Simulation summary

Task: estimate the HSE06 hybrid DFT result for Cd2Ge (Fm-3m, No. 225).
Answer: softest optical mode frequency at q = 0 (negative if unstable) 98.76 cm-1

Task: estimate the r²SCAN+U and HSE06 result for Li2MnF5 (C2/c, No. 15).
Answer: optical permittivity ε_opt 2.21, vibrational part of the static dielectric constant 5.48, refr. index 1.49, birefringence δ 0.054, sub-bandgap reflectance 0.038 and electronic polarizability 5.74 Å³ per formula unit

Q: What does r2SCAN meta-GGA give for Y3Ni3Sn (Cmcm)?
A: The softest optical mode frequency at q = 0 (negative if unstable) is 48.35 cm-1.

Task: estimate the r²SCAN+rVV10 result for C4H16ClN8NpO6 (C2/c, No. 15).
Answer: Np-site μ_spin magnitude (incl. SOC) 1.44 Bohr magnetons and total spin magnetization with SOC 1.87 μB per formula unit

Q: What does r2SCAN meta-GGA give for SrHg2 (P6/mmm)?
A: The spectral width of the hyperbolic regime is 0.00 eV and the mean imaginary dielectric constant ε₂ due to interband transitions at wavelengths of 800 to 2500 nm is 26.

Task: estimate the r2SCAN meta-GGA result for Pu2CuSi2 (C2/m, No. 12).
Answer: Vzz at the Cu nucleus -0.97 ×10²¹ V/m², asymmetry parameter of the electric field gradient at Cu 0.47, magnitude of e²qQ/h at the Cu site 5.18 MHz and highest Cu NQR frequency 2.69 MHz

Q: What does r2SCAN meta-GGA give for La4PdZn3 (P4/mmm, No. 123)?
A: The unscreened Drude plasma energy is 3.66 eV, the lowest unscreened intraband plasma energy over electric-field directions is 2.65 eV, the lowest volume plasmon energy Ep is 11.51 eV, the plasmonic figure of merit −ε′/ε″ at 633 nm is 0.23, the solar absorptivity of the opaque material is 39 % and the fraction of daylight transmitted by a 10-nm-thick film is 24 %.

Q: What does DFT (PBEsol) give for the Ir_{Ti} defect in LN-type zinc metatitanate (1 in 8)?
A: The total spin magnetic moment of the cell is 1 Bohr magnetons.